DFT results

Within r2SCAN+U, the FeMnBaF$_7$ (10$\bar{2}$) surface (space group P2$_1$/c) (outermost layer F, subsurface F, F and F) is found to have a surface energy σ of 0.4 J m⁻².
Within r²SCAN, Ba2RhN2 (space group I4/mmm) is found to have a site-resolved magnetic moment (Rh) of 0.39 μ_B and a site-resolved magnetic moment (N) of 0.11 μ_B.
Within r2SCAN+U+rVV10, VTiHgI$_6$ (space group P312) is found to have a total magnetic moment per atom of 0.3 μB per atom.
Interstitial H (H$_{i}$) in minium (Pb$_3$O$_4$) was studied in r2SCAN with HSE06 band edges, where its transition level ε(1+/1-) measured from the VBM equals 1.61 eV and its transition level ε(1+/1-) measured down from the CBM equals 0.48 eV.
TiC (100)/1L-ZrSe$_3$ was studied in r2SCAN+rVV10, where its ideal work of separation (unrelaxed) equals 0.571 J m⁻², its interfacial separation d$_{int}$ equals 3.142 Å, its WF of the contact equals 4.603 eV and its E$_{vac}$(with sheet) − E$_{vac}$(without sheet) equals 0.608 eV.
Within r2SCAN+rVV10, SrAsS$_3$ (space group P2$_1$/c) is found to have a 44 component of the elastic stiffness tensor in Voigt notation of 24.2 GPa, a 55 component of the elastic stiffness tensor in Voigt notation of 21.2 GPa, a 66 component of the elastic stiffness tensor in Voigt notation of 17.8 GPa, a 15 component of the elastic stiffness tensor in Voigt notation of -1.9 GPa, a 25 component of the elastic stiffness tensor in Voigt notation of 0.2 GPa and a 35 component of the elastic stiffness tensor in Voigt notation of 1.5 GPa.
HfCaN$_2$ (space group R$\bar{3}$m) (at 300 K) was studied in r²SCAN, where its upper cut-off frequency enclosing 50% of the integrated spectral thermal conductivity κ(ω) for 100 nm grains equals 143 1/cm and its upper cut-off frequency enclosing 90% of the integrated spectral thermal conductivity κ(ω) for 100 nm grains equals 310 1/cm.
MgCu$_2$Se$_2$ (space group R$\bar{3}$m) was studied in r2SCAN with spin–orbit coupling (remark: The undoped crystal's own electrons and holes change the coefficient by 10 μV/K or more up to 10¹⁸ per cm³ at 600 K and up to 10¹⁹ at 900 K, and the second set's often at heavier doping and lower temperature too. Those values, of which some even have their sign reversed, hang on the gap, and on giving electrons and holes the same relaxation time. r2SCAN usually makes a gap too narrow. HSE06 gives these bands a gap of 1.27 eV), where its intrinsic electron or hole concentration at 600 K equals 3e+16 cm^-3 and its intrinsic electron or hole concentration at 900 K equals 6.1e+17 cm^-3.
Within r²SCAN, scheelite-type HfSiO$_4$ (space group I4$_1$/a) (at 300 K) is found to have an upper cut-off frequency enclosing 50% of the integrated spectral thermal conductivity κ(ω) for 100 nm grains of 105 1/cm and an upper cut-off frequency enclosing 90% of the integrated spectral thermal conductivity κ(ω) for 100 nm grains of 417 1/cm.
Within r2SCAN+U, the XPS O 1s signal of Fe$_2$TeO$_6$ (space group P4$_2$/mnm) is found to have a core-level-to-VBM binding energy difference of 528.45 eV.
Mo$_3$WSe$_4$S$_4$ (space group P3m1) (at 600 K) was studied in r2SCAN+rVV10, where its upper cut-off frequency enclosing 50% of the integrated spectral thermal conductivity κ(ω) for 100 nm grains equals 103 1/cm and its upper cut-off frequency enclosing 90% of the integrated spectral thermal conductivity κ(ω) for 100 nm grains equals 164 1/cm.
NbTbBa$_2$O$_6$ (space group I4/m) was studied in r²SCAN, where its Frohlich constant for electrons equals 2.98, its polaron binding energy E$_{pol}$ (electron) equals 205 meV and its mean energy of the longitudinal polar phonons equals 66 meV.
Within HSE, the BaOHBr (100) surface (space group Pnma) (outermost layer H, subsurface Ba, from the bulk band edges) is found to have a surface EA of 0.2 eV.
Within GGA-PBEsol, AlInSe$_2$ (space group R3m) (remark: doubtful: the k-mesh, or the interpolation on it, may be too coarse) is found to have a directionally averaged linear coefficient of thermal expansion (CTE) at room temperature of 21.43 ppm/°C, a linear thermal expansion coefficient perpendicular to the c axis at room temperature of 6.719 ppm/°C, a c-axis coefficient of thermal expansion (CTE) at room temperature of 50.86 ppm/°C and a Grüneisen constant γ at room temperature of 1.898.
A F-for-S substitution (F$_{S}$) in berndtite (SnS$_2$) (space group P$\bar{3}$m1) (in the growth that favours it most) was studied in r2SCAN+rVV10 with HSE06 band edges (remark: further charges may be stable), where its defect formation energy ΔH$_D$,q (q = +1, E$_F$ = E$_V$) equals -0.99 eV and its defect formation energy ΔH$_D$,q (q = -1, E$_F$ = E$_V$) equals 3.22 eV.
OsTb$_3$O$_7$ (space group Cmcm) was studied in r²SCAN, where its 44 component of the elastic stiffness tensor in Voigt notation equals 75.8 GPa, its 55 component of the elastic stiffness tensor in Voigt notation equals 105 GPa and its 66 component of the elastic stiffness tensor in Voigt notation equals 92.1 GPa.
Within r2SCAN+U shifted to the HSE06 gap, IrMnCuO$_6$ (space group C2/c) is found to have a principal refractive index at 589 nm (axis inclined 19° to c) of 3.68, a refractive index at 589 nm for light polarized along b of 4.63 and a refractive index at 589 nm for light polarized at 17° to a of 4.18.
Within r2SCAN+rVV10, Rb$_4$IBr$_3$ (space group Cmmm) is found to have an E above hull of 10 meV/atom, an E$_{coh}$ of 3.06 eV per atom, a crystallographic density D$_x$ of 3.48 g/cm³ and a SOC-corrected formation energy of -1.901 eV per atom.
Hf$_3$Sc$_2$MgN$_6$ (space group C2/m) was studied in r²SCAN, where its electronic DOS at the Fermi energy equals 0.18 per eV per atom.
Within mTASK, Mn2CuAu3 (space group Cmmm) is found to have a N(E) within ~0.4 eV of E$_F$ of 0.299 states/eV per atom and a largest local spin magnetic moment μ$_{spin}$ of 4.430 μ_B.
Within HSE, CuAg (space group Pmma) (remark: doubtful: it includes the strain energy of another functional's geometry) is found to have an E$_{form}$ of 0.1 eV per atom.
Within r2SCAN+rVV10, AlInZnTe$_4$ (space group I$\bar{4}$) (at 300 K) is found to have a phonon frequency below which 50% of the heat is carried of 31 1/cm and a phonon frequency below which 90% of the heat is carried of 59 1/cm.
Within r²SCAN, Rh$_2$Mg$_2$Ge (space group P4/mbm) is found to have an optical reflectivity R at 450 nm of 48 %, an optical reflectivity R at 550 nm of 50 %, an optical reflectivity R at 633 nm of 52 % and an optical reflectivity R at 650 nm of 53 %.
SnPtF$_6$ (space group C2/m) was studied in r2SCAN+rVV10, where its incompressibility equals 38 GPa.
Within r²SCAN, AlZnAg (space group Imm2) is found to have an electric field gradient V$_{zz}$ at Ag of -5.27 ×10²¹ V/m², an EFG asymmetry parameter η at the Ag site of 0.03, an electric field gradient V$_{zz}$ at Zn of -2.80 ×10²¹ V/m², an EFG asymmetry parameter η at the Zn site of 0.79, an abs(C$_Q$) for Zn of 8.25 MHz and a highest nuclear quadrupole resonance frequency of zinc of 2.26 MHz.
Within r²SCAN, GaBiCa$_2$O$_6$ (space group P2$_1$/c) is found to have an electric field gradient V$_{zz}$ at Ca of -2.68 ×10²¹ V/m², an EFG asymmetry parameter η at the Ca site of 0.23, an abs(C$_Q$) for Ca of 2.64 MHz, a highest nuclear quadrupole resonance frequency of calcium of 0.562 MHz, an electric field gradient V$_{zz}$ at Bi of -4.81 ×10²¹ V/m² and an EFG asymmetry parameter η at the Bi site of 0.87.
HfSe2 on PdSe2 was studied in r2SCAN+rVV10 with HSE06 band edges, where its ΔE$_c$ (HfSe$_2$ relative to PdSe$_2$) equals -1.01 eV.
Within r2SCAN+rVV10, Cr$_4$InCuTe$_8$ (space group F$\bar{4}$3m) is found to have an electronic DOS at the Fermi energy of 0.058 per eV per atom.
Within DD-RSH-CAM, F on Se's site in cristobalite-like GeSe2 (space group I-42d) is found to have a photoluminescence linewidth at room temperature for recombination of a conduction-band electron with the defect in charge state 0 of 0.48 eV.
Within r2SCAN+rVV10, YNiTiS5 (space group Pbam) is found to have a volume of 19 A^3/atom.
C$_{13}$H$_{18}$N$_4$O$_2$ (space group P$\bar{1}$) was studied in r2SCAN+rVV10, where its mean atoms-in-molecules (AIM) charge on C equals 0.34 e, its mean atoms-in-molecules (AIM) charge on H equals 0.06 e, its mean atoms-in-molecules (AIM) charge on O equals -1.19 e and its mean atoms-in-molecules (AIM) charge on N equals -0.80 e.
Within M06-SX, Pd$_5$MgSe (space group P4/mmm) is found to have a calculated energy band gap of 0.0 eV.